First-principles data

With hybrid DFT (HSE06), we obtain for a random alloy of Hf0.25Zr0.75SiO4 (I41/amd) an Ec(k ≈ (0.53, 0.43, 0.47)) − E_VBM of 6.56 eV, an Eg to the CB edge at the BZ-boundary k-point (0.5, 0.5, 0) of 6.57 eV and an Ec(k ≈ (0, 0, 0.16)) − E_VBM of 6.85 eV.